{"formula": "Sn2TiO4", "sg": "P-3m1", "xc": "DFT (r2SCAN)", "cell volume V [Å³]": 235.8, "number of formula units Z": 2, "volume per atom [Å³]": 16.85}